## Hf-Ta-Sr-O glass (cation ratio Hf:Ta:Sr = 52:38:10)
r2SCAN with HSE06's shift results
remark: a learned potential made the glass
theoretical Tauc band gap: 4.942 eV
n(633 nm): 2.058

## arsenic-antimony-tellurium glass (35 at.% As, 12 at.% Sb and 53 at.% Te)
r2SCAN with HSE06's shift results
remark: a learned potential made the glass; this method failed a lab check: Tauc gap, between like materials
theoretical Tauc band gap: 0.659 eV